{"compound": "InAl₂P₃", "space_group": "P3m1", "method": "r2SCAN", "unit cell volume (Z = 1) [Å³]": 132.8, "volume per atom [Å³]": 22.13}
{"compound": "Sr₄ON₂", "space_group": "P1̄", "method": "r2SCAN", "unit cell volume (Z = 3) [Å³]": 451.1}
{"compound": "BaSrO₂", "space_group": "P6̄m2", "method": "rigid-ion Morse (force field)", "volume of the conventional unit cell [Å³]": 75.70, "number of formula units Z": 1}
{"compound": "AsSeBr", "space_group": "P2₁/m", "method": "PET-MAD-S 1.6+D3(BJ) (machine-learned potential)", "cell volume [Å³]": 160.1, "number of atoms in the cell": 6}
{"compound": "Ti₂Cr₃Mo", "space_group": "R3̄m", "method": "MACE-MPA-0 (machine-learned potential)", "conventional cell volume (hexagonal axes) [Å³]": 258.3, "number of formula units Z": 3}
{"compound": "YPd₂Sn₂", "space_group": "P4/nmm", "method": "HSE06", "conventional cell volume (10 atoms) [Å³]": 215.3}
{"compound": "Pd₃W₄Se₄S₁₀", "space_group": "C2", "method": "optB86b-vdW", "volume of the conventional unit cell (Z = 2) [Å³]": 849.2, "volume per atom [Å³]": 20.22}
{"compound": "Pd₂AgAs₆", "space_group": "Pca2₁", "method": "r2SCAN", "volume of the conventional unit cell [Å³]": 685.4, "number of formula units Z": 4}